Computed values

1. intermetallic Mg2Ni2Ga3 (C2/m): DFT (r2SCAN) cell volume V 212.9 Å³, number of formula units Z 2, volume per atom 15.21 Å³
2. Ni3Pd3Pt (R-3): DFT (r2SCAN) unit cell volume (hexagonal axes, Z = 6) 559.4 Å³
3. I2 S1 Sb2 Se1 (P2_1/m): PBE+D3(BJ) unit-cell volume 357.3 Å³, number of formula units Z 2
4. Ta2Cu2C (tantalum copper carbide) (R-3m): r2SCAN+SOC cell volume V (hexagonal axes, Z = 3) 202.9 Å³
5. intermetallic NbRu2Zn (Fm-3m): MACE-MPA-0 (machine-learned potential) unit cell volume 241.2 Å³, number of atoms in the cell 16
6. intermetallic LuHf2In5 (Cmmm): HSE12+SOC unit cell volume 361.0 Å³, number of formula units Z 2
7. Ge4 Mg3 Te12 Zn1 (Pm): PET-OMAD-S (machine-learned potential) unit cell volume 574.9 Å³, number of formula units Z 1
8. Cl1 K1 O4 (Pnma): PET-OMAD-S (machine-learned potential) conventional cell volume 365.6 Å³, number of atoms in the cell 24, volume per atom 15.24 Å³
9. thallium tetrafluoroaluminate (P4/mbm): r2SCAN+rVV10 unit-cell volume (Z = 2) 161.3 Å³
10. TiVSi4 (titanium vanadium silicide) (F222): DFT (PBEsol) unit cell volume (Z = 4) 313.9 Å³, volume per atom 13.08 Å³
11. intermetallic InCu3 (P-6m2): r2SCAN+SOC cell volume V (Z = 1) 58.05 Å³
12. Li4CrO5 (lithium chromium oxide) (P-1): r2SCAN+rVV10 conventional cell volume (Z = 2) 163.6 Å³, volume per atom 8.180 Å³
13. Mn3FeIr2 (P1): DFT (r2SCAN) cell volume V 82.08 Å³, number of formula units Z 1
14. F2 O2 Rb1 Ru1 (P4/mmm): r2SCAN+rVV10 volume of the conventional unit cell 88.98 Å³, number of atoms in the cell 6, volume per atom 14.83 Å³
15. potassium thioantimonite (R3c): DFT (PBE) cell volume V (hexagonal axes) 1327 Å³, number of formula units Z 6
16. BeP2 (P21/c): hybrid DFT (HSE06) volume of the unit cell (Z = 8) 387.1 Å³, volume per atom 16.13 Å³
17. Al4 As1 Sb3 (P3m1): DFT (PBEsol) unit cell volume 220.2 Å³, number of formula units Z 1, volume per atom 27.52 Å³
18. luzonite (Cu3AsS4): r2SCAN+rVV10 unit-cell volume (Z = 2) 286.2 Å³
19. As2 Ga5 N3 (R3m): DFT (r2SCAN) volume of the unit cell (hexagonal axes, 30 atoms) 465.5 Å³
20. YSc2N3 (P4/mmm): PET-MAD-S 1.6 (machine-learned potential) cell volume V (Z = 2) 150.4 Å³, volume per atom 12.53 Å³
21. Sn2TeSe (R-3m): r2SCAN+rVV10 cell volume V (hexagonal axes, 12 atoms) 349.4 Å³, volume per atom 29.12 Å³
22. barium zinc tungstate (Fm-3m): r2SCANh cell volume V (40 atoms) 533.6 Å³
23. Na1 O6 Sb1 V2 (P4mm): PBE+U unit cell volume (10 atoms) 137.5 Å³
24. BaSr2SnSe4 (barium strontium tin selenide) (R-3m): r2SCAN+rVV10 unit cell volume (hexagonal axes) 745.7 Å³, number of formula units Z 3, volume per atom 31.07 Å³